First-principles data

At the r2SCAN+rVV10 level, barium calcium zinc phosphide (BaCaZnP2) in Cmc21, No. 36 shows a unit cell volume (20 atoms) of 528.2 Å³.